Calculated properties

## SnBi2Te4 (#166)
r2SCAN+rVV10 results
volume of the conventional unit cell (hexagonal axes, 21 atoms): 715.9 Å³

## Al5CdIr6 (#65)
PET-MAD-S 1.6 (machine-learned potential) results
volume of the conventional unit cell (24 atoms): 336.6 Å³

## AlCuNiRu (#99)
GGA-PBEsol results
volume of the conventional unit cell: 48.77 Å³
number of atoms in the cell: 4
volume per atom: 12.19 Å³

## ZnPb2F6 (#138)
r²SCAN results
volume of the conventional unit cell (36 atoms): 508.0 Å³

## AlTi2HfB (#123)
GGA-PBEsol results
volume of the conventional unit cell: 81.20 Å³
number of atoms in the cell: 5

## Sc2BaS4 (#62)
r²SCAN results
volume of the conventional unit cell: 639.8 Å³
number of atoms in the cell: 28
volume per atom: 22.85 Å³

## Li3Ni4RuO8 (R-3m)
r²SCAN results
volume of the conventional unit cell (hexagonal axes): 420.5 Å³
number of formula units Z: 3
volume per atom: 8.760 Å³

## Be2Rb2O3 (#199)
HSE results
volume of the conventional unit cell (28 atoms): 465.1 Å³